* IrSr<sub>2</sub> [I4/mcm], (101)-oriented surface: PBE (remark: perhaps lowered by a distortion) E<sub>surf</sub> 0.41 J m-2
* BLaNNi [P4/nmm], (001)-oriented surface, 14.9-Å-thick slab: RPBE (remark: doubtful: it includes the strain energy of another functional's geometry) E<sub>surf</sub> 0.63 J m-2
* perovskite-type BCeRh<sub>3</sub>, (100)-oriented surface: r²SCAN E<sub>surf</sub> 1.91 J m-2
* HgTe<sub>2</sub>Zn [R3m], (11-20)-oriented surface, 6.7-Å-thick slab: r²SCAN E<sub>surf</sub> 0.22 J m-2